With r2SCAN+rVV10, we obtain for UTe2Cl2 [C2/m, No. 12] a me* of 0.23 m0.
With r²SCAN, we obtain for MgZn6Te7 [R3m, No. 160] a me* of 0.12 m0.
Calculations on La2YAlO6 [R-3, No. 148] with mTASK (remark: doubtful) yield a me* of 3.03 m0.
Calculations on Y3Ag3TiS8 [R-3m, No. 166] with r²SCAN yield a me* of 2.30 m0.
With r²SCAN, we obtain for Sc2Se2Te [Immm, No. 71] a me* of 0.59 m0.
Calculations on CsPt2S3 [R-3m, No. 166] with r2SCAN+rVV10 yield a me* of 0.54 m0.
Calculations on In3Al3P4As2 [P3m1] (+2% biaxial strain in the (0001) plane) with r²SCAN yield a me* of 0.12 m0.
Calculations on C18H28N4O8 [P-1, No. 2] with r2SCAN+rVV10 yield a me* of 5.00 m0.
With r2SCAN+U, we obtain for CuCo5O8 [R-3m] a me* of 2.50 m0.
Calculations on Cs2Na2HfSe4 [C222, No. 21] with MN15-L yield a me* of 0.52 m0.
Calculations on La4Zr3O12 [P-1, No. 2] with r²SCAN yield a me* of 2.60 m0.
With r²SCAN, we obtain for Ho3ONSe2 [C2/m] a me* of 0.98 m0.